Simulation summary

r²SCAN+rVV10 gives a neutral nitrogen vacancy defect (site 1 of 5) in orthorhombic InGa3AlN5 [Imm2] (50-atom host supercell, chemical potentials taken from the elemental phases) a ΔEf of 4.96 eV. hybrid DFT (HSE06) gives TlAuSe [Cmcm] a computed band-gap energy of 1.03 eV. HSE06 + spin-orbit coupling predicts that Ge7Si25 [P1] has an intrinsic conductivity per unit relaxation time (σ/τ) along the best-conducting principal axis at T = 600 K of 0.00057 ×10¹⁸ per Ω m s, an intrinsic conductivity per unit relaxation time (σ/τ) along the best-conducting principal axis at T = 900 K of 0.029 ×10¹⁸ per Ω m s, an undoped σ/τ along the second-best conducting axis at 600 K of 0.00049 ×10¹⁸ per Ω m s, an undoped σ/τ along the second-best conducting axis at 900 K of 0.025 ×10¹⁸ per Ω m s, an electrical conductivity divided by relaxation time (undoped, third-best conducting axis, 600 K) of 0.00033 ×10¹⁸ per Ω m s and an electrical conductivity divided by relaxation time (undoped, third-best conducting axis, 900 K) of 0.018 ×10¹⁸ per Ω m s. DFT (r2SCAN) gives V4Ga2N [I41/amd] an atomic volume of 12.7 Å³ per atom. hybrid DFT (HSE06) predicts that Se vacancy in Ga2TeSe4 [I4/m] has a (2+/0) CTL above the VBM of 0.55 eV, a (2+/0) CTL below the CBM of 1.65 eV, a (0/-) CTL above the VBM of 0.83 eV and a (0/-) CTL below the CBM of 1.37 eV. hybrid DFT (HSE06) predicts that Ga5AlN6 [P3m1] (remark: doubtful: it includes the strain energy of another functional's geometry) has a formation energy of -0.75 eV per atom. r²SCAN+rVV10 gives GeF2 [P212121] a % change in a per 1% change in cell volume of 0.64, a relative change in lattice constant b (%) for a volume expansion of 1% of 0.04 and a Δc/c0 in percent at a ΔV/V0 of 1% of 0.32. MS0 gives tetragonal ScZr3Ga2 [P-4m2] an atomic volume of 20.5 Å³ per atom.